Simulation summary

Q: What does HSE give for Ta$_{5}$WRu$_{4}$ (P4/mmm, no. 123)?
A: The volume of the conventional unit cell (Z = 1) is 158.3 Å³.

Task: estimate the r²SCAN+rVV10 result for Rb$_{2}$AgTaS$_{4}$ (Fddd, no. 70).
Answer: volume of the conventional unit cell 1857 Å³ and number of atoms in the cell 64

Q: What does revPBE+D3 give for AlB2-type YB$_{2}$ (P6/mmm, no. 191)?
A: The volume of the conventional unit cell is 35.04 Å³ and the number of formula units Z is 1.

Q: What does optB86b-vdW give for Lu$_{2}$Zn$_{2}$Al$_{4}$SiGe (Amm2, no. 38)?
A: The volume of the conventional unit cell (20 atoms) is 357.8 Å³.